Computed values

- Ba$_5$In$_4$Po$_4$S$_7$ (Imm2): r2SCAN+rVV10 electrons per atom (filled shells, Ba 5p) 6.0, band centre from the valence band top (filled shells, Ba 5p) -12.91 eV, electrons per atom (filled shells, In 5s) 1.0, band centre from the valence band top (filled shells, In 5s) -6.15 eV, electrons per atom (filled shells, In 5p) 1.7, electrons per atom (filled shells, Po 6p) 4.6
- Sr4Rh3Zn (Pmm2): r²SCAN electrons per atom (filled shells, Rh 4d) 8.8, band centre from the Fermi level (filled shells, Rh 4d) -1.87 eV, electrons per atom (filled shells, Zn 3d) 10, band centre from the Fermi level (filled shells, Zn 3d) -7.19 eV
- Fe$_2$Ni$_9$Ag (P4/mmm): r²SCAN electrons per atom (filled shells, Fe 3d) 6.6, band centre from the Fermi level (filled shells, Fe 3d) -3.64 eV, electrons per atom (filled shells, Ni 3d) 8.8, band centre from the Fermi level (filled shells, Ni 3d) -2.22 eV, electrons per atom (filled shells, Ag 4d) 9.8, band centre from the Fermi level (filled shells, Ag 4d) -5.48 eV
- Ca$_2$TiPt$_4$Ga$_3$ (P$\bar{4}$m2): r²SCAN electrons per atom (filled shells, Ga 4p) 2.5, band centre from the Fermi level (filled shells, Ga 4p) -3.42 eV
- NaTiO(AsO4) (P21/c): r²SCAN electrons per atom (filled shells, O 2p) 5.0, band centre from the valence band top (filled shells, O 2p) -2.06 eV
- promethium mononitride (PmN) (Fm$\bar{3}$m): r²SCAN electrons per atom (filled shells, Pm 5d) 1.5, band centre from the valence band top (filled shells, Pm 5d) -1.78 eV, electrons per atom (filled shells, N 2p) 4.1, band centre from the valence band top (filled shells, N 2p) -1.57 eV
- Th$_2$Co$_{17}$ (R$\bar{3}$m): r²SCAN electrons per atom (filled shells, Th 6d) 3.2, band centre from the Fermi level (filled shells, Th 6d) -3.04 eV, electrons per atom (filled shells, Th 5f) 0.7, band centre from the Fermi level (filled shells, Th 5f) -1.82 eV, electrons per atom (filled shells, Co 3d) 7.8, band centre from the Fermi level (filled shells, Co 3d) -2.69 eV
- Mg$_2$GaAl (P2$_1$/m): r²SCAN electrons per atom (filled shells, Ga 4s) 1.4, band centre from the Fermi level (filled shells, Ga 4s) -6.54 eV, electrons per atom (filled shells, Ga 4p) 3.1, band centre from the Fermi level (filled shells, Ga 4p) -2.73 eV, electrons per atom (filled shells, Al 3p) 2.8, band centre from the Fermi level (filled shells, Al 3p) -2.75 eV
- Y$_5$Ir$_3$ (P6$_3$/mcm): r²SCAN electrons per atom (filled shells, Y 4d) 2.0, band centre from the Fermi level (filled shells, Y 4d) -2.44 eV, electrons per atom (filled shells, Ir 5d) 8.2, band centre from the Fermi level (filled shells, Ir 5d) -2.61 eV
- L10 NiCu (P4/mmm): r²SCAN electrons per atom (filled shells, Ni 3d) 8.9, band centre from the Fermi level (filled shells, Ni 3d) -1.52 eV, electrons per atom (filled shells, Cu 3d) 9.7, band centre from the Fermi level (filled shells, Cu 3d) -3.02 eV
- TiNiRhAl (F$\bar{4}$3m): r²SCAN electrons per atom (filled shells, Al 3p) 2.5, band centre from the valence band top (filled shells, Al 3p) -3.66 eV
- NaCmI$_4$ (P$\bar{1}$): r2SCAN+rVV10 electrons per atom (filled shells, Cm 6d) 1.9, electrons per atom (filled shells, Cm 5f) 7.1, band centre from the valence band top (filled shells, Cm 5f) -2.83 eV, electrons per atom (filled shells, I 5p) 5.4, band centre from the valence band top (filled shells, I 5p) -1.47 eV
- YIr$_2$Si$_2$ (I4/mmm): r²SCAN electrons per atom (filled shells, Y 4d) 2.1, band centre from the Fermi level (filled shells, Y 4d) -3.24 eV, electrons per atom (filled shells, Ir 5d) 8.1, band centre from the Fermi level (filled shells, Ir 5d) -3.87 eV, electrons per atom (filled shells, Si 3p) 2.9, band centre from the Fermi level (filled shells, Si 3p) -4.70 eV
- LaCoZr$_2$N$_4$ (Cmcm): r²SCAN electrons per atom (filled shells, La 5d) 1.5, band centre from the Fermi level (filled shells, La 5d) -3.83 eV, electrons per atom (filled shells, La 4f) 0.3, band centre from the Fermi level (filled shells, La 4f) -2.61 eV, electrons per atom (filled shells, Co 3d) 7.4, band centre from the Fermi level (filled shells, Co 3d) -2.99 eV
- MgPdIn (I4mm): r²SCAN electrons per atom (filled shells, Pd 4d) 9.5, band centre from the Fermi level (filled shells, Pd 4d) -3.17 eV, electrons per atom (filled shells, In 5s) 1.3, band centre from the Fermi level (filled shells, In 5s) -5.81 eV, electrons per atom (filled shells, In 5p) 2.6, band centre from the Fermi level (filled shells, In 5p) -3.09 eV
- Ba$_3$Mn$_2$ScO$_9$ (P$\bar{3}$m1): r2SCAN+U electrons per atom (filled shells, O 2p) 5.1, band centre from the Fermi level (filled shells, O 2p) -1.99 eV
- YAu$_4$Al$_3$ (P4/mmm): r²SCAN electrons per atom (filled shells, Y 4d) 2.0, band centre from the Fermi level (filled shells, Y 4d) -2.41 eV, electrons per atom (filled shells, Au 5d) 9.6, band centre from the Fermi level (filled shells, Au 5d) -5.33 eV, electrons per atom (filled shells, Al 3p) 2.5, band centre from the Fermi level (filled shells, Al 3p) -3.61 eV
- Li$_4$Y$_3$NpTe$_8$ (R$\bar{3}$m): r2SCAN+rVV10 electrons per atom (filled shells, Te 5p) 4.8, band centre from the valence band top (filled shells, Te 5p) -2.46 eV
- In6IrO12 (R-3): r²SCAN electrons per atom (filled shells, In 5s) 0.5, band centre from the valence band top (filled shells, In 5s) -5.13 eV, electrons per atom (filled shells, In 5p) 0.7, band centre from the valence band top (filled shells, In 5p) -3.41 eV, electrons per atom (filled shells, Ir 5d) 6.0, band centre from the valence band top (filled shells, Ir 5d) -4.71 eV
- FeB-type titanium monosilicide: r²SCAN electrons per atom (filled shells, Ti 3d) 3.1, band centre from the Fermi level (filled shells, Ti 3d) -2.01 eV, electrons per atom (filled shells, Si 3p) 3.0, band centre from the Fermi level (filled shells, Si 3p) -4.00 eV
- Bi$_2$AuO$_5$ (P4/ncc): r²SCAN electrons per atom (filled shells, O 2p) 4.9, band centre from the Fermi level (filled shells, O 2p) -3.10 eV
- Mg$_2$HgS$_3$ (Fdd2): r²SCAN electrons per atom (filled shells, Hg 5d) 10, band centre from the valence band top (filled shells, Hg 5d) -5.75 eV, electrons per atom (filled shells, S 3p) 5.3, band centre from the valence band top (filled shells, S 3p) -1.76 eV
- Sc4Fe3In16 (P4/mmm): r²SCAN electrons per atom (filled shells, Sc 3d) 1.9, band centre from the Fermi level (filled shells, Sc 3d) -1.77 eV, electrons per atom (filled shells, Fe 3d) 6.8, band centre from the Fermi level (filled shells, Fe 3d) -2.60 eV, electrons per atom (filled shells, In 5s) 1.1, band centre from the Fermi level (filled shells, In 5s) -5.95 eV
- Y$_2$Co$_5$Ni$_{12}$ (R$\bar{3}$m): r²SCAN electrons per atom (filled shells, Y 4d) 2.3, band centre from the Fermi level (filled shells, Y 4d) -2.88 eV, electrons per atom (filled shells, Co 3d) 7.7, band centre from the Fermi level (filled shells, Co 3d) -3.05 eV, electrons per atom (filled shells, Ni 3d) 8.8, band centre from the Fermi level (filled shells, Ni 3d) -2.25 eV